Simulation summary

BeMnGeTe4 in I-4 by r²SCAN+rVV10 → volumetric mass density 5.27 g/cm3, cohesive energy per atom 3.33 eV per atom
AsBiGa4Te4 in P3m1, #156 by r²SCAN+D4 → cell volume per atom 30.9 Å3/atom